Simulation summary

In2GaN3 in I-4m2, No. 119; PET-MAD-S 1.6 (machine-learned potential); cell volume: 168.9 Å³; number of formula units Z: 2; volume per atom: 14.08 Å³